Compound & Symmetry & System & Theory & Result \\
\hline
(001) Ni3P surface & I-4, tetragonal & ISPIN = 1 & r2SCAN meta-GGA & surface energy 1.92 J/m2 \\
NaPaCl5 & C2/c, monoclinic & - & r2SCAN+rVV10 & electron density of states mass 21 m_e; effective density of conduction states at 300 K 2.4e+21 per cm³; distance to the next conduction band of its spin 0.16 eV; hole density of states mass 31 m_e; effective density of valence states at 300 K 4.4e+21 per cm³; distance to the next valence band of its spin 2.84 eV \\